Calculated properties

PuSb (space group Pm-3m) by PBEsol+SOC (remark: another spin order may be lower) => total magnetic moment per formula unit 5.02 μB
Hg3Te2I2 (space group I213) by r2SCAN+D3 => total magnetic moment per formula unit 0.00 μB
NbV2B2 (space group P4/mbm) by r²SCAN => total magnetic moment per formula unit 0.00 μB
MnCoS (space group F-43m) by SCAN (remark: another spin order may be lower) => total magnetic moment per formula unit 4.00 μB
CuZn2GaTe4 (space group I-42m) by r2SCANh => total magnetic moment per formula unit 0.00 μB
CsCrV2O7 (space group P2/c) by r2SCAN+U (remark: the magnetic order is undecided) => total magnetic moment per formula unit 3.00 μB
CuGaI4 (space group Pc) by r2SCAN+rVV10 => total magnetic moment per formula unit 0.00 μB
GeTa2Te4 (space group P2/m) by r2SCAN+rVV10 => total magnetic moment per formula unit 0.00 μB
PdTl6Te2 (space group Fm-3m) by r2SCAN+rVV10 => total magnetic moment per formula unit 0.00 μB
Nd4Rh2Hg5 (space group P2/m) by r²SCAN (remark: 4f moments left out) => total magnetic moment per formula unit 0.00 μB
Y3MnAl3Si2 (space group P-62m) by HSE03 (remark: not the ground state) => total magnetic moment per formula unit 3.09 μB
ScTaO4 (space group Cmmm) by r²SCAN => total magnetic moment per formula unit 0.00 μB